Pt7PdZr [No. 42] by PET-OMat-S (machine-learned potential) => unit cell volume 575.1 Å³, number of atoms in the cell 36, volume per atom 15.97 Å³
Pt2SrBaSb6 [No. 38] by DFT-PBE => volume of the conventional unit cell 564.7 Å³, number of atoms in the cell 20